DFT results

Within r²SCAN, La2IrZn2 (space group C2/m, #12) is found to have a formation enthalpy of -0.56 eV atom⁻¹. Within r²SCAN, CrMn2B4 (space group Immm, #71) is found to have a formation enthalpy of -0.42 eV atom⁻¹. Within r²SCAN, SrMgSn (space group Pnma, #62) is found to have a formation enthalpy of -0.67 eV atom⁻¹. Within HSE06+D3, C12As4N12IF31 (space group P1, #1) is found to have a formation enthalpy of -1.24 eV atom⁻¹. Within PET-OMAD-S (machine-learned potential), TiRu6P4 (space group P-6m2, #187) is found to have a formation enthalpy of -0.69 eV atom⁻¹. When Ga2S3 (Cc) is measured, the formation enthalpy is -122.8 kcal/mol, or -1.065 eV/atom (298 K). Within optB86b-vdW, Ga2S3 (space group R-3m) is found to have a formation enthalpy of -0.59 eV atom⁻¹. ZrVO4 (space group P2_1/c, #14) was studied in r2SCAN+U, where its formation enthalpy equals -3.06 eV atom⁻¹. Within GGA-PBEsol, Y2CrAlO6 (space group P4/mmm, #123) (remark: not the ground state) is found to have a formation enthalpy of -2.95 eV atom⁻¹. Mg15HgB144N16 (space group R3m) was studied in r²SCAN, where its formation enthalpy equals -0.41 eV atom⁻¹. Y2AuIn3 (space group Pmm2) was studied in r²SCAN, where its formation enthalpy equals -0.67 eV atom⁻¹. Sr2Ta2O7 (space group Cmcm) was studied in r²SCAN, where its formation enthalpy equals -3.33 eV atom⁻¹. Within r²SCAN, InGe3N5 (space group Pc, #7) is found to have a formation enthalpy of -0.12 eV atom⁻¹.